* Fr₂S₂V [Ibam, No. 72]: hybrid DFT (HSE06) computed least direct gap 1.42 eV, computed band gap with spin-orbit coupling 1.43 eV
* CeRb₂Se₄Tb [P2/m, No. 10]: hybrid DFT (HSE06) (remark: 4f levels left out) computed least direct gap 2.82 eV